## V6Zn (space group R-3)
r²SCAN with spin–orbit coupling results
μ_orb of V (spins ∥ c): -0.010 Bohr magnetons
orbital moment μL of V for spins parallel to the a axis: -0.010 Bohr magnetons